First-principles data

Compound & Space group & Functional & R at λ = 450 nm [%] & R at λ = 550 nm [%] & R at λ = 633 nm [%] & R at λ = 650 nm [%] \\
\hline
Zr4InBiN2 & P-6m2 & DFT-r2SCAN & 52 & 58 & 60 & 58 \\
BiPtMg & F$\bar{4}$3m, No. 216 & DFT-r2SCAN & 41 & 33 & 33 & 35 \\
Zn$_{5}$AgPt$_{4}$ & P4/mmm, No. 123 & DFT-r2SCAN & 49 & 59 & 64 & 64 \\
La2Ag3AuZn4 & P-4m2 & DFT-r2SCAN & 63 & 69 & 66 & 67 \\